Calculations on monoclinic scandium iridium silicide Sc3Ir2Si4 in C2/m with DFT (r2SCAN) yield a nearest neighbours (Ir–Si) of 2.35 Å and a nearest neighbours (Sc–Si) of 2.71 Å. Calculations on HfTiPd2 in P4/mmm with DFT (r2SCAN) yield a nearest neighbours (Hf–Pd) of 2.84 Å and a nearest neighbours (Ti–Pd) of 2.84 Å. With r2SCAN+rVV10, we obtain for Rb4Ce3PuS8 in R-3m a nearest neighbours (Pu–S) of 2.84 Å, a nearest neighbours (Ce–S) of 2.87 Å and a nearest neighbours (Rb–S) of 3.34 Å. Calculations on BaAg2GeAs in I4mm with DFT (r2SCAN) yield a nearest neighbours (Ge–As) of 2.50 Å, a nearest neighbours (Ag–Ge) of 2.66 Å and a nearest neighbours (Ba–As) of 3.43 Å. Calculations on PtBi3 in Im-3 with r2SCAN+rVV10 yield a nearest neighbours (Pt–Bi) of 2.77 Å. With DFT (r2SCAN), we obtain for NaMgPdCl6 in C2/c a nearest neighbours (Pd–Cl) of 2.32 Å, a nearest neighbours (Mg–Cl) of 2.46 Å and a nearest neighbours (Na–Cl) of 2.78 Å. Calculations on NiRu2 in C2/c with DFT (r2SCAN) yield a nearest neighbours (Ni–Ru) of 2.56 Å. Calculations on tetragonal Sr2Ag4Sn3Bi intermetallic in P-4m2 with DFT (r2SCAN) yield a nearest neighbours (Ag–Sn) of 2.69 Å, a nearest neighbours (Ag–Bi) of 2.91 Å and a nearest neighbours (Sr–Sn) of 3.59 Å. Calculations on tetragonal calcium scandium platinum germanide Ca2ScPt4Ge3 in P-4m2 with DFT (r2SCAN) yield a nearest neighbours (Pt–Ge) of 2.43 Å, a nearest neighbours (Sc–Pt) of 2.66 Å and a nearest neighbours (Ca–Ge) of 3.17 Å. Calculations on tetragonal strontium calcium oxide SrCaO2 in I41/amd with DFT (r2SCAN) yield a nearest neighbours (Ca–O) of 2.38 Å and a nearest neighbours (Sr–O) of 2.50 Å. Calculations on Cu2MgGeSe4 in I-42m with DFT (r2SCAN) yield a nearest neighbours (Ge–Se) of 2.40 Å, a nearest neighbours (Cu–Se) of 2.41 Å and a nearest neighbours (Mg–Se) of 2.59 Å. With DFT (r2SCAN), we obtain for trigonal B2 Ho1 O6 Rb3 in P-3m1 a nearest neighbours (B–O) of 1.39 Å, a nearest neighbours (Ho–O) of 2.27 Å and a nearest neighbours (Rb–O) of 2.85 Å.